{"compound": "BaLa₂O₅Zn", "space_group": "Pnma", "method": "r2SCAN", "volume of the unit cell [Å³]": 568.4, "number of atoms in the cell": 36}
{"compound": "BrCCdLu", "space_group": "P3̄m1", "method": "r²SCAN+D4", "volume of the unit cell [Å³]": 159.9, "number of formula units Z": 2, "volume per atom [Å³]": 19.99}
{"compound": "CsF₄Lu", "space_group": "Pmma", "method": "r2SCAN", "volume of the unit cell (12 atoms) [Å³]": 220.0}
{"compound": "AsIn₃PSb", "space_group": "P3m1", "method": "PET-MAD-S 1.6 (machine-learned potential)", "volume of the unit cell [Å³]": 177.0, "number of atoms in the cell": 6}
{"compound": "Rb2PdF3I", "space_group": "Amm2", "method": "r2SCAN", "volume of the unit cell [Å³]": 330.0, "number of atoms in the cell": 14, "volume per atom [Å³]": 23.57}
{"compound": "delta-WN", "space_group": "P-6m2", "method": "PBE", "volume of the unit cell (Z = 1) [Å³]": 20.75, "volume per atom [Å³]": 10.37}
{"compound": "Co2In3", "space_group": "P-3m1", "method": "HSE06", "remark": "doubtful", "volume of the unit cell [Å³]": 99.71, "number of formula units Z": 1, "volume per atom [Å³]": 19.94}
{"compound": "Au₅S₄Sb", "space_group": "Cmc2₁", "method": "r²SCAN+rVV10", "volume of the unit cell (Z = 4) [Å³]": 866.8, "volume per atom [Å³]": 21.67}
{"compound": "SnSrTe₂", "space_group": "Cm", "method": "PET-MAD-S 1.6 (machine-learned potential)", "volume of the unit cell (8 atoms) [Å³]": 284.8}
{"compound": "MgPt₄Sc₅", "space_group": "P4/mmm", "method": "r2SCAN", "volume of the unit cell [Å³]": 187.4, "number of formula units Z": 1}
{"compound": "ordered Cd₀.₈Hg₀.₂S", "space_group": "R3m", "method": "Stillinger-Weber (force field)", "volume of the unit cell (hexagonal axes, 30 atoms) [Å³]": 746.8}
{"compound": "S₅₃W₂₆", "space_group": "P1", "method": "r²SCAN+D4", "volume of the unit cell (Z = 1) [Å³]": 1509, "volume per atom [Å³]": 19.10}
{"compound": "CNTi₂", "space_group": "R3̄m", "method": "PET-OMAD-S (machine-learned potential)", "volume of the unit cell (hexagonal axes) [Å³]": 114.7, "number of formula units Z": 3, "volume per atom [Å³]": 9.560}
{"compound": "CoFe₂Pt", "space_group": "Pmmm", "method": "EAM (force field)", "volume of the unit cell (4 atoms) [Å³]": 47.75, "volume per atom [Å³]": 11.94}
{"compound": "pyrite FeS₂", "method": "PBEsol", "volume of the unit cell (Z = 4) [Å³]": 151.3, "volume per atom [Å³]": 12.61}
{"compound": "Ga₃InSe₂Te₂", "space_group": "Cm", "method": "HSE06+D3", "volume of the unit cell [Å³]": 469.6, "number of formula units Z": 2, "volume per atom [Å³]": 29.35}